Calculated properties

A sheet of BN in Fmm2 (5 layers) was studied in DFT-LDA, where its cleavage energy equals 0.12 J/m². KNa2NbSbO14P3 in #9 was studied in r2SCAN meta-GGA, where its volume equals 12.6 Å³ per atom. ordered RbO3I0.5Br0.5 in #160 was studied in DFT-LDA, where its hole mass (harmonic mean over directions) equals 1.008 m_e, its shear modulus (Hill average) equals 22.56 GPa, its Young's modulus (Hill average) equals 55.70 GPa, its elastic constant C11 equals 68.90 GPa, its elastic constant C12 equals 20.83 GPa and its elastic constant C13 equals 21.59 GPa. Ca2CuH6 in I4/mmm was studied in r2SCAN meta-GGA, where its volume equals 9.4 Å³ per atom.